Computed values

1. WFePd₁₄ (No. 123): r²SCAN abs(m_spin) on Fe (SOC) 3.58 μB, total spin magnetization with SOC 4.39 μB per formula unit
2. B2 ScCo: r²SCAN shear modulus G 66.4 GPa, E-modulus 163 GPa, Poisson ratio 0.23, ρ 5.58 g/cm3, bulk modulus 101 GPa, universal anisotropy 0.07
3. Pd₃Ag₁₃ (No. 38): r²SCAN nearest-neighbour Ag–Ag distance 2.84 Å, shortest Pd–Ag distance 2.84 Å
4. BaAg2MgV2O8 (P-3), F on O's site, site 2d at 1/3 2/3 0.98: r2SCAN with HSE06 band edges (remark: further charges may be stable) (+/0) defect level above the top of the valence band 2.82 eV, (+/0) defect level below the bottom of the conduction band 1.61 eV
5. CaBi2SnO6 (P-6m2): r²SCAN average volume per atom 16 Å³ per atom
6. LaAg5S4 (C2/m): r²SCAN (remark: has imaginary modes; without LO-TO splitting) top zone-centre optical mode 288 cm⁻¹
7. Fe₄Ga (No. 87), (110) surface plane, Ga termination above Fe and, on the other side, Fe termination above Fe, Fe and Fe: r²SCAN surface energy averaged over both terminations 2.16 J/m2, average tensile surface stress (τ_11 + τ_22)/2 3.3 N/m
8. Pt₂CuAl (No. 123): r²SCAN unscreened Drude plasma frequency ħω_p 4.37 eV, unscreened plasma energy (minimum over polarisation directions) 3.84 eV, energy of the lowest-lying plasmon 18.61 eV, plasmonic figure of merit −ε′/ε″ at 633 nm 0.23, solar absorptance of an opaque sample 38 %, light transmittance τ_v of a 10 nm layer 22 %